DFT results

Compound, Symmetry, Theory, Result
cubic CsRb2IrH6, No. 225, r²SCAN, distance to the convex hull 16 meV per atom; cohesive energy 2.76 eV atom⁻¹; crystal density 4.78 g/cm^3; formation enthalpy with spin-orbit coupling -0.427 eV atom⁻¹
cubic Cs2LiCeF6, No. 225, HSE, computed min. direct gap 5.09 eV